Calculated properties

Calculations on SnZnCaAs$_{2}$ in Cmc2$_{1}$ with r2SCAN yield a formation energy relative to the convex hull of 84 meV/atom, a cohesive energy of 3.13 eV atom⁻¹, a theoretical density of 5.03 g/cm^3 and a formation enthalpy with spin-orbit coupling of -0.622 eV atom⁻¹.
Calculations on a (100) slab of TiWSiGe$_{3}$ in C2 (10.5-Å-thick slab) with MGGAC yield a work function of 4.6 eV.
Calculations on a (101) slab of Cu$_{2}$ThAs$_{2}$ in Pnma with r2SCAN yield a surface formation energy of 1.1 J/m^2.
Calculations on orthorhombic HoFe₆Ge₆ in Cmcm with r2SCAN yield an average energy of a set of vacancies of 1.06 eV.
Calculations on AgCuVO4 in Pnma (at 300 K) with r2SCAN yield a cubic force at classical thermal amplitudes (% of harmonic) of 17, a 4ph percentage of the scattering rate of heat-carrying modes of 21 and an off-diagonal contribution to lattice thermal conductivity in percent of 26.
With HSE06, we obtain for amorphous Mg–Si–Al–O (23.2 at.% Mg, 15.8 at.% Si, 2.5 at.% Al and 58.5 at.% O) (remark: a learned potential made the glass) a calculated electronic band gap taking tail states into account of 5.166 eV.
Calculations on stibivanite (VSb2O5) in C2/c with r²SCAN+U yield an E$_{f}$ of -1.9 eV atom⁻¹.
With r2SCAN, we obtain for monoclinic BaTaF₇ in P2₁/m a formation energy relative to the convex hull of 7 meV/atom, a cohesive energy of 5.64 eV atom⁻¹, a theoretical density of 5.72 g/cm^3 and a formation enthalpy with spin-orbit coupling of -3.841 eV atom⁻¹.